Calculated properties

When MnPb2O3 (space group P-3m1) is calculated with HSE (remark: doubtful: the result may owe much to the strain of another method's geometry), the largest spin moment on one atom is 4.084 μB.
When OsTe2Br12 (space group C2/m) is calculated with HSE12s, the largest spin moment on one atom is 1.508 μB.
When MnN2Se2 (space group P-3m1) (+1.5% biaxial strain in the (0001) plane) is calculated with r2SCAN+rVV10, the largest spin moment on one atom is 3.374 μB, the energy relative to the unstrained cell is 1.512 meV/atom and the mean in-plane stress, positive in tension is 1.058 GPa.
When Cu6Fe2SnS8 (space group P-4m2) is calculated with HSE (remark: not the ground state), the largest spin moment on one atom is 3.566 μB.
When the orthorhombic VGdO3(001) surface (7.9 Å film) is calculated with HSE (remark: not the ground state), the largest spin moment on one atom is 6.948 μB.
We ran GGA-PBEsol on the (11-20) surface of SrRuNiO6 (space group P312) (7.5 Å film) and found that its largest spin moment on one atom is 1.726 μB.
When the double perovskite OsCoSr2O6(100) surface (space group I4/m) (5.5 Å film) is calculated with HSE, the largest spin moment on one atom is 2.854 μB.
When MnRb2I4 (space group I4/mmm) (-2.25% biaxial strain in the (001) plane) is calculated with r2SCAN+rVV10, the largest spin moment on one atom is 4.557 μB.